Simulation summary

According to r2SCAN+rVV10, ThCe2Na3Te6 [#12] has a DOS at the Fermi level (SOC included) of 0.72 per eV per atom.
At the r2SCAN level, Mo2Ni5Ir2 [P-1] shows a DOS at the Fermi level (SOC included) of 0.86 per eV per atom.
At the r2SCAN level, CrSnSeF2 [P4/mmm] shows a DOS at the Fermi level (SOC included) of 0.19 per eV per atom.
At the r2SCAN level, VPt3 [Pm-3m] shows a DOS at the Fermi level (SOC included) of 0.94 per eV per atom and a binding energy per atom relative to free atoms (SOC included) of 5.53 eV atom⁻¹.
At the r2SCAN+rVV10 level, SrAgBi [P63/mmc] shows a DOS at the Fermi level (SOC included) of 0.02 per eV per atom.
According to r2SCAN, W6AlSi [Pm-3] has a DOS at the Fermi level (SOC included) of 0.45 per eV per atom and a binding energy per atom relative to free atoms (SOC included) of 6.79 eV atom⁻¹.
At the r2SCAN level, Pt2Mg3 [#71] shows a DOS at the Fermi level (SOC included) of 0.29 per eV per atom and a binding energy per atom relative to free atoms (SOC included) of 3.85 eV atom⁻¹.
At the r2SCAN level, Sn3Zr5C [#193] shows a DOS at the Fermi level (SOC included) of 0.64 per eV per atom.